{"compound": "Cs2Se3(010)/tetragonal BaTiO3(100) interface", "method": "r2SCAN+rVV10", "ideal work of separation [J m⁻²]": 0.69, "shortest nearest-neighbour distance across the interface [Å]": 2.78, "interface dipole barrier [eV]": -2.09}
{"compound": "Nb4B", "space_group": "Pmmn, #59", "method": "r2SCAN", "net spin moment [μ_B/atom]": 0.00}
{"compound": "ZnCd2C3N6", "space_group": "C2/m, #12", "system": "+1% isotropic strain within the (010) plane", "method": "optB88-vdW", "average volume per atom [A^3/atom]": 12.8}
{"compound": "Ba5Ga5Si", "space_group": "P-6m2, #187", "method": "r2SCAN", "remark": "metallic, and in good metals electrons carry most of the heat", "bulk modulus divided by modulus of rigidity": 1.64, "longitudinal elastic wave velocity (v_l) [km/s]": 3.36, "shear sound velocity [km/s]": 1.95, "average sound speed v_avg [km/s]": 2.16, "characteristic Debye temperature Θ [K]": 207, "lower limit of lattice thermal conductivity [W/(m·K)]": 0.42}
{"compound": "Ba2Sr3In4", "space_group": "P-3m1, #164", "method": "r2SCAN", "bulk elastic modulus [GPa]": 23}
{"compound": "TiO2(110) (P42/mnm)/CdTe(110) heterointerface", "method": "r2SCAN+rVV10 with HSE06 band edges", "valence band offset (film relative to the substrate) [eV]": -2.48, "conduction band offset (film relative to the substrate) [eV]": -0.396, "experiment": "the interface of TiO2 with CdTe: conduction band offset = 0.7 eV (CdTe's edge is the higher, from measured band energies plus literature band gaps, XPS and UPS)"}
{"compound": "Sr4Ge2Bi5", "space_group": "P2/m, #10", "method": "r2SCAN+rVV10", "hyperbolic window width [eV]": 0.05, "interband ε_2 averaged over 800–2500 nm": 28}
{"compound": "Ta2AgGa5", "space_group": "P4/mmm, #123", "method": "PBEsol", "c33 [GPa]": 220.8, "c44 [GPa]": 62.57, "ν_H": 0.293, "polycrystalline longitudinal elastic wave velocity v_l [km/s]": 4.610, "v_t (polycrystal) [km/s]": 2.495, "θ_D^el [K]": 328.9}